First-principles data

| Compound | Symmetry | Case | Theory | Remark | Result |
|---|---|---|---|---|---|
| TbSF | P4/nmm | native fluorine interstitial (F_i) | r2SCAN with HSE06 band edges | 4f levels left out | transition level ε(−/+) measured from the VBM 1.46 eV; transition level ε(−/+) measured down from the CBM 0.71 eV |
| beta-InSe | P6_3/mmc | - | AMSET without the carriers' screening of phonons (r2SCAN's bands fitted to HSE06's, with spin-orbit coupling) | - | electron mobility at 600 K (AMSET) 227 cm²/Vs; maximum n-type power factor at 600 K (AMSET) 5.4 μW/(cm K²); AMSET-predicted Seebeck coefficient α at 600 K for 10¹⁹ cm⁻³ electron doping -147 μV/K; zT_max (n-type, 600 K, assumed κ_lat) 0.27; AMSET electron mobility along the second-best axis at 600 K 193 cm²/Vs; intrinsic electron–polar-phonon scattering rate at 600 K 54.5 per ps |
| Zn5NiO6 | C2/m | - | rigid-ion Morse (force field) | - | lowest q = 0 optical phonon frequency ν_opt (minus sign if imaginary) 157.3 1/cm |
| NiAu2Bi4 | R-3m | - | r2SCAN+rVV10 | - | ε2^inter(3 eV) 12; ε2^inter(5 eV) 4.3 |
| VMo3P2 | Immm | - | DFT (r2SCAN) | - | ε2^inter(0.5 eV) 68; ε2^inter(0.75 eV) 39; ε2^inter(1 eV) 37; ε2^inter(1.25 eV) 36; ε2^inter(1.5 eV) 36; ε2^inter(2 eV) 29 |
| ordered BeTe0.75S0.25 | Pm | - | rVV10 | - | directionally averaged hole effective mass (harmonic mean) 0.340 mₑ; arithmetic mean of the Voigt and Reuss shear moduli 17.66 GPa; VRH Young's modulus 44.41 GPa; Γ-point frequency of the computational cell's topmost phonon branch 539.6 1/cm; mixing energy relative to BeTe and BeS in the R-3m structure 46.83 meV/atom; Poisson's ratio νH in the Hill approximation 0.257 |
| amorphous Ga62Zn38 oxide | - | - | r2SCAN+rVV10 | a learned potential made the glass | material density 5.23 g/cm3 |
| PdTe5 | P2/m | - | DFT (r2SCAN) | - | shear modulus μ 18 GPa; modulus of elasticity in tension 46 GPa |
| C7H11CuI2N2 | C2/m | - | DFT (r2SCAN) | - | r2SCAN-calculated gap in the absence of spin-orbit effects 1.55 eV |
| TmAcWO6 | P312 | thulium-site zirconium (Zr_Tm) | r2SCAN with HSE06 band edges | further charges may be stable | no-phonon line energy for hole trapping by the defect in charge state 0 3.61 eV; lattice relaxation energy for hole capture by the 0 charge state 1.08 eV; average phonon energy ⟨ħω⟩ for hole trapping at a defect of charge 0 73 meV; lower-bound Huang-Rhys factor for capture of a hole by the defect with charge 0 14.8; classical barrier for nonradiative hole capture in charge state 0 1.48 eV; emission peak energy for radiative hole capture in charge state 0 2.53 eV |
| AlVO4 | P-1 | native oxygen interstitial (O_i), at the allowed chemical potentials that minimize its formation energy | r2SCAN with HSE06 band edges | - | defect formation energy E^f for a mid-gap Fermi level 2.58 eV |
| Ni5GaP2 | Immm | - | DFT (r2SCAN) | - | average Bader volume of Ni 10.8 Å3; average Bader volume of Ga 13.0 Å3; average Bader volume of P 13.5 Å3 |